First-principles data

Compound; Symmetry; Theory; Volume of the conventional unit cell (Z = 1) [Å³]
Ca2 F1 P1; P-3m1, trigonal; PBE+D3(BJ); 88.43